DFT results

## Y₂AgAuO₄ (space group P6̄m2, #187), holes
HSE06 with spin–orbit coupling results
Seebeck coefficient at 300 K (doping 1e+18 per cm³): 754 μV/K
Seebeck coefficient at 300 K (doping 1e+19 per cm³): 555 μV/K
Seebeck coefficient at 300 K (doping 1e+20 per cm³): 355 μV/K
Seebeck coefficient at 300 K (doping 1e+21 per cm³): 144 μV/K

## BaLa2ZnS5 (space group I4/mcm), N on S's site, site 16l at 0.15 0.65 0.36, in the growth that favours it most
r²SCAN with HSE06 band edges results
formation energy with Fermi level at valence band top (charge +3): 0.93 eV
formation energy with Fermi level at valence band top (charge +2): 0.78 eV
formation energy with Fermi level at valence band top (charge +1): 1.35 eV
formation energy with Fermi level at valence band top (charge -1): 2.97 eV

## ScHf₅Si₄ (space group P4/m, #83)
r2SCAN results
remark: metallic, and in good metals electrons carry most of the heat
bulk over shear modulus: 1.40
longitudinal sound speed: 5.34 km/s
transverse sound speed: 3.23 km/s
mean sound speed: 3.57 km/s
Debye temperature: 405 K
minimum lattice thermal conductivity: 0.95 W/(m K)

## CaMo₃O(PO₄)₃ (space group P2₁/m, #11)
r²SCAN+U results
computed least direct gap: 1.94 eV